formula & symmetry & method & result \\
\hline
NaYbS2 & R-3m & r2SCAN meta-GGA & conventional cell volume (hexagonal axes, Z = 3) 264.1 Å³ \\
AgIn$_2$AsSe$_2$ & I$\bar{4}$m2, tetragonal & optB88-vdW & conventional cell volume 355.7 Å³; number of atoms in the cell 12; volume per atom 29.65 Å³ \\